At the vdW-DF2 level, Si substituting for Sn in SnSe5 (C2/m) (1 in 6) shows a calculated widest band gap in the vicinity of the Fermi level of 0.379 eV and a calculated energy gap between occupied and unoccupied states of 0.379 eV.
According to r2SCAN+rVV10 shifted to the HSE06 gap, RaPb3Se4 (Cmmm) has a calculated blueshift of the absorption onset from the bandgap of 0.22 eV, a photon energy hν at the 10 per micron onset of direct absorption of 2.14 eV, a coefficient of direct absorption for 589 nm light of 8.8 per μm and a limiting efficiency of a 0.5-micrometre-thick solar cell based on the direct absorption spectrum of 27.2 %.
According to SevenNet-0 (machine-learned potential), H substituting for O (site 2 of 3) in CaSeO3 (P21/c) (1 in 24) has a substitution energy of 2.7 eV.
According to r²SCAN, Sc5In2Te2 (110) (Cmce) (terminated by a half layer of Sc, with Sc and In beneath) has a tensile surface stress τ averaged over in-plane directions of 1.1 N/m.